Computed values

rVV10 gives In4SSeTe4 in Cm, #8 a unit cell volume of 604.9 Å³, a number of atoms in the cell of 20 and a volume per atom of 30.24 Å³.